orthorhombic PbK2I4 in Cmmm
functional: r2SCAN+rVV10
energy above hull: 18 meV/atom
cohesive energy: 2.80 eV/atom
density: 4.01 g/cm³
formation energy with spin-orbit coupling: -1.221 eV/atom

monoclinic HgPF6Cl in C2
functional: r2SCAN+rVV10
energy above hull: 0.0 meV/atom
cohesive energy: 3.52 eV/atom
density: 4.89 g/cm³
formation energy with spin-orbit coupling: -2.303 eV/atom

Fr3(B12H12)Cl in R-3m
functional: r2SCAN
energy above hull: 0.0 meV/atom
density: 3.66 g/cm³
formation energy with spin-orbit coupling: -0.548 eV/atom

Na4Ce3HoS8 in R-3m
functional: r2SCAN
energy above hull: 7 meV/atom
density: 3.99 g/cm³
net moment without the 4f moments of Ho: 3 μB per formula unit

monoclinic titanium(III) oxide (Ti2O3) in C2/m
functional: r2SCAN+U
energy above hull: 9 meV/atom
density: 4.30 g/cm³
measured: Ti2O3 (R-3c): density 4.56 g/cm³

tetragonal OsRb2OCl5 in I4mm
functional: r2SCAN+rVV10
energy above hull: 40 meV/atom
cohesive energy: 3.68 eV/atom
density: 3.99 g/cm³
formation energy with spin-orbit coupling: -1.503 eV/atom

Ra3Sc2UO9 in P-3m1
functional: r2SCAN
energy above hull: 0.0 meV/atom
cohesive energy: 6.36 eV/atom
density: 8.23 g/cm³
formation energy with spin-orbit coupling: -3.479 eV/atom

orthorhombic PuSr2S4 in Pbam
functional: r2SCAN+rVV10
energy above hull: 12 meV/atom
cohesive energy: 5.04 eV/atom
density: 4.94 g/cm³
formation energy with spin-orbit coupling: -2.214 eV/atom

Li2CuPuCl8 in P-1
functional: r2SCAN+rVV10
energy above hull: 60 meV/atom
cohesive energy: 3.54 eV/atom
density: 3.65 g/cm³
formation energy with spin-orbit coupling: -1.754 eV/atom

monoclinic PuTl3Sb2Se6 in C2/m
functional: r2SCAN+rVV10
energy above hull: 7 meV/atom
cohesive energy: 3.43 eV/atom
density: 7.55 g/cm³

monoclinic Mn3CrP4O16 in Pm
functional: r2SCAN+U
energy above hull: 23 meV/atom
density: 3.67 g/cm³

CaFeSiO5 in C2/c
functional: r2SCAN+U
energy above hull: 82 meV/atom
density: 3.81 g/cm³